Within DFT (r2SCAN), η-MgZn₂ (remark: metallic, and in good metals electrons carry most of the heat) is found to have a carrier thermal conductivity at 300 K according to the Wiedemann–Franz law of 60 W/m-K, a bulk-to-shear modulus ratio of 1.78, a speed of longitudinal sound waves of 4.96 km s⁻¹, a shear wave velocity of 2.81 km s⁻¹, an average elastic wave velocity vm of 3.13 km s⁻¹, a Debye temperature (ΘD) of 369 K and a minimum lattice contribution to the thermal conductivity of 0.93 W/m-K.